Compound  Space group  Method  Shear modulus (Hill average) [GPa]  Young's modulus (Hill average) [GPa]  Elastic constant C11 [GPa]  Elastic constant C12 [GPa]  Elastic constant C13 [GPa]
tetragonal HgCdS2  P-4m2, tetragonal  DFT-PBEsol  16.60  45.64  89.65  38.82  54.74